First-principles data

| formula | space group | theory | ρ [g/cc] | decomposition energy ΔE_d (compound minus competing phases) [meV/atom] | cohesive energy per atom [eV/atom] | total DOS at the Fermi energy [per eV per atom] |
|---|---|---|---|---|---|---|
| Sn₄As₂Se | Cmcm, No. 63 | r2SCAN+rVV10 | 6.54 | 34 | 3.40 | 0.31 |